Simulation summary

Cu₂CdO₄ (space group I4₁/a, no. 88)
functional: HSE06, with r2SCAN's spin-orbit correction
calculated band gap in the photodiode: 1.73 eV

Zn₂GeO₄ (space group P4₁22, no. 91), wavelength: 266, thickness: 1200, diameter: 40, bias: 3, gap: HSE06, bands: semilocal
functional: HSE06, with r2SCAN's spin-orbit correction
calculated band gap in the photodiode: 3.74 eV